DFT results

Compound; Space group; Case; Theory; Remark; E_form [eV]
Mg₃Cd₃Zn₂O₈; Amm2; neutral Mg_Cd (site 2 of 2), relative to the pure elements, supercell of 32 atoms; WC; doubtful: it includes the strain energy of another functional's geometry; -3.26